compound & space group & functional & result \\
\hline
ZnMg$_{8}$N$_{6}$ & P6$_{3}$/mcm & r²SCAN + SOC & spin-splitting energy ΔE (VB) 0.00 meV; linear spin-splitting coefficient for holes 0.00 eV Å; spin-splitting energy ΔE (CB) 0.00 meV; conduction-band spin-splitting coefficient α 0.00 eV Å \\
BaZrSiO5 & C2/c & r²SCAN + SOC & spin-splitting energy ΔE (VB) 0.00 meV; linear spin-splitting coefficient for holes 0.00 eV Å; spin-splitting energy ΔE (CB) 0.00 meV; conduction-band spin-splitting coefficient α 0.00 eV Å \\
IrTlPbH6 & P3m1 & r²SCAN + SOC & spin-splitting energy ΔE (VB) 140 meV; spin-splitting energy ΔE (CB) 210 meV \\
Ca$_{4}$Na$_{3}$RbCl$_{12}$ & Im-3 & r²SCAN + SOC & spin-splitting energy ΔE (VB) 0.00 meV; linear spin-splitting coefficient for holes 0.00 eV Å; spin-splitting energy ΔE (CB) 0.00 meV; conduction-band spin-splitting coefficient α 0.00 eV Å \\
MoZnSr$_{2}$O$_{6}$ & P2$_{1}$/c & r²SCAN + SOC & spin-splitting energy ΔE (VB) 0.00 meV; linear spin-splitting coefficient for holes 0.00 eV Å; spin-splitting energy ΔE (CB) 0.00 meV; conduction-band spin-splitting coefficient α 0.00 eV Å \\
InBiNa$_{2}$O$_{4}$ & P2/m & r²SCAN + SOC & spin-splitting energy ΔE (VB) 0.00 meV; linear spin-splitting coefficient for holes 0.00 eV Å; spin-splitting energy ΔE (CB) 0.00 meV; conduction-band spin-splitting coefficient α 0.00 eV Å \\
LaRbCs$_{2}$Br$_{6}$ & P2$_{1}$/c & r²SCAN + SOC & spin-splitting energy ΔE (VB) 0.00 meV; linear spin-splitting coefficient for holes 0.00 eV Å; spin-splitting energy ΔE (CB) 0.00 meV; conduction-band spin-splitting coefficient α 0.00 eV Å \\
Cd$_{3}$SeF$_{4}$ & Cc & r²SCAN + SOC & spin-splitting energy ΔE (VB) 24 meV; linear spin-splitting coefficient for holes 0.21 eV Å; spin-splitting energy ΔE (CB) 0.00 meV \\
Na5AmO6 & C2/m & r²SCAN + SOC & spin-splitting energy ΔE (VB) 0.00 meV; linear spin-splitting coefficient for holes 0.00 eV Å; spin-splitting energy ΔE (CB) 0.00 meV; conduction-band spin-splitting coefficient α 0.00 eV Å \\
Au$_{2}$CuFrS$_{2}$ & C2/m & r²SCAN + SOC & spin-splitting energy ΔE (VB) 0.00 meV; linear spin-splitting coefficient for holes 0.00 eV Å; spin-splitting energy ΔE (CB) 0.00 meV; conduction-band spin-splitting coefficient α 0.00 eV Å \\
SnHgTlKTe$_{4}$ & I222 & r²SCAN + SOC & spin-splitting energy ΔE (VB) 38 meV; spin-splitting energy ΔE (CB) 80 meV \\
Na5TaO5 & C2/c & r²SCAN + SOC & spin-splitting energy ΔE (VB) 0.00 meV; linear spin-splitting coefficient for holes 0.00 eV Å; spin-splitting energy ΔE (CB) 0.00 meV; conduction-band spin-splitting coefficient α 0.00 eV Å \\
Sr$_{3}$AsN & Pnma & r²SCAN + SOC & spin-splitting energy ΔE (VB) 0.00 meV; linear spin-splitting coefficient for holes 0.00 eV Å; spin-splitting energy ΔE (CB) 0.00 meV; conduction-band spin-splitting coefficient α 0.00 eV Å \\
SnPd$_{2}$BaS$_{4}$ & C2 & r²SCAN + SOC & spin-splitting energy ΔE (VB) 18 meV; linear spin-splitting coefficient for holes 0.21 eV Å; spin-splitting energy ΔE (CB) 47 meV \\
Sc2WO6 & P42/mnm & r²SCAN + SOC & spin-splitting energy ΔE (VB) 0.00 meV; linear spin-splitting coefficient for holes 0.00 eV Å; spin-splitting energy ΔE (CB) 0.00 meV; conduction-band spin-splitting coefficient α 0.00 eV Å \\
C$_{6}$H$_{8}$N$_{2}$O$_{4}$ & P2$_{1}$/c & r²SCAN + SOC & spin-splitting energy ΔE (VB) 0.00 meV; linear spin-splitting coefficient for holes 0.00 eV Å; spin-splitting energy ΔE (CB) 0.00 meV; conduction-band spin-splitting coefficient α 0.00 eV Å \\
SnZnLi$_{2}$F$_{6}$ & R3 & r²SCAN + SOC & spin-splitting energy ΔE (VB) 3 meV; spin-splitting energy ΔE (CB) 0.00 meV; conduction-band spin-splitting coefficient α 0.05 eV Å \\
SnTiF$_{6}$ & P2/c & r²SCAN + SOC & spin-splitting energy ΔE (VB) 0.00 meV; linear spin-splitting coefficient for holes 0.00 eV Å; spin-splitting energy ΔE (CB) 0.00 meV; conduction-band spin-splitting coefficient α 0.00 eV Å \\
Bi$_{6}$ZrO$_{16}$P$_{2}$ & C2 & r²SCAN + SOC & spin-splitting energy ΔE (VB) 0.00 meV; spin-splitting energy ΔE (CB) 26 meV; conduction-band spin-splitting coefficient α 0.37 eV Å \\
Cs2TeCl4F2 & I4/mmm & r²SCAN + SOC & spin-splitting energy ΔE (VB) 0.00 meV; linear spin-splitting coefficient for holes 0.00 eV Å; spin-splitting energy ΔE (CB) 0.00 meV; conduction-band spin-splitting coefficient α 0.00 eV Å \\
C$_{14}$H$_{18}$Br$_{2}$N$_{2}$Pd & P-1 & r²SCAN + SOC & spin-splitting energy ΔE (VB) 0.00 meV; linear spin-splitting coefficient for holes 0.00 eV Å; spin-splitting energy ΔE (CB) 0.00 meV; conduction-band spin-splitting coefficient α 0.00 eV Å \\
Sr2TiO4 & P21/c & r²SCAN + SOC & spin-splitting energy ΔE (VB) 0.00 meV; linear spin-splitting coefficient for holes 0.00 eV Å; spin-splitting energy ΔE (CB) 0.00 meV; conduction-band spin-splitting coefficient α 0.00 eV Å \\
C$_{18}$H$_{20}$N$_{4}$O$_{8}$ & P-1 & r²SCAN + SOC & spin-splitting energy ΔE (VB) 0.00 meV; linear spin-splitting coefficient for holes 0.00 eV Å; spin-splitting energy ΔE (CB) 0.00 meV; conduction-band spin-splitting coefficient α 0.00 eV Å \\
Tl$_{6}$SeS$_{2}$ & P31m & r²SCAN + SOC & spin-splitting energy ΔE (VB) 55 meV; spin-splitting energy ΔE (CB) 24 meV \\